DFT results

MS1 run on MgVO₃ (Cmcm) (remark: other calculations of this phase find no net moment) finished: net magnetic moment = 1.0 μB/formula unit
GGA-PBE run on BaIr2Al2 (P4/nmm) finished: net magnetic moment = 0.00 μB/formula unit